DFT-r2SCAN predicts that Au2O3 (space group Fdd2) has a computed band gap of 1.30 eV. optB86b-vdW predicts that ScHf3N2S2 (space group P3m1) has a computed band gap of 0.00 eV. DFT-HSE06 predicts that Sc2SnO (space group #62) has a computed band gap of 0.00 eV. HISS predicts that ZnScSe2 (space group R-3m) (on the lattice of MgScSe2) has a computed band gap of 0.00 eV. DFT-PBEsol predicts that Ni2InGa2 (space group #164) has a computed band gap of 0.00 eV. DFT-HSE06 predicts that La3NpO4Cl4 (space group #99) has a computed band gap of 2.70 eV. DFT-r2SCAN gives a (0001)-oriented Nb4W3 surface (space group #166) (film thickness 19.4 Å) a computed band gap of 0.00 eV. DFT-r2SCAN gives BaIrSnGe (space group #129) a computed band gap of 0.00 eV. DFT-HSE06 predicts that LiCo5F12 (space group #65) has a computed band gap of 0.45 eV. DFT-HSE06 predicts that MgB4O7 (space group Cmcm) has a computed band gap of 8.93 eV. TASK gives Cs2KHSe2O8 (space group #12) a computed band gap of 6.25 eV. DFT-HSE06 predicts that Sr3MgRe2N6 (space group #164) has a computed band gap of 2.06 eV. r²SCANh gives Zn15Ti16RuO48 (space group #146) a computed band gap of 2.22 eV. DFT-HSE06 gives C14H16O4Se (space group C2/c) a computed band gap of 4.76 eV. DFT-HSE06 predicts that Tl2SbOF5 (space group I4mm) has a computed band gap of 4.24 eV. DFT-HSE06 predicts that a randomly mixed alloy of Ca0.75Sr0.25V3O7 (space group #62) has a computed band gap of 3.83 eV. PBEsol0 predicts that ordered Mg0.5Zn0.5Se (space group #115) has a computed band gap of 3.41 eV. DFT-HSE06 predicts that CaYCuTeS2 (space group #63) has a computed band gap of 1.29 eV. DFT-HSE06 predicts that Sc17Mo3TcO35F (space group #1) has a computed band gap of 1.73 eV. DFT-r2SCAN gives ScGaAl2N4 (space group Cmmm) (at 12 GPa) a computed band gap of 2.62 eV. DFT-HSE06 predicts that CuSnSeS2 (space group #12) (with the lattice vectors of PdSnSeS2) has a computed band gap of 0.00 eV. DFT-r2SCAN gives CaIrIn2 (space group #63) a computed band gap of 0.00 eV. LAK predicts that ordered Ta0.5Nb0.5As (space group #7) has a computed band gap of 0.00 eV. r²SCAN+rVV10 gives ZnInPSe (space group #160) a computed band gap of 1.29 eV.